Simulation summary

With DFT-LDA, we obtain for VW in Fd-3m (on the lattice of TaW) (remark: without LO-TO splitting) a highest Γ-point phonon frequency of 225 cm⁻¹.